[PET-MAD-S 1.6 (machine-learned potential)] Cd12S10TeSe [P1, No. 1]: cell volume (24 atoms) = 632.0 Å³
[HSE06] Mg2TaO3 [C2/m]: cell volume = 118.4 Å³, number of atoms in the cell = 12, volume per atom = 9.867 Å³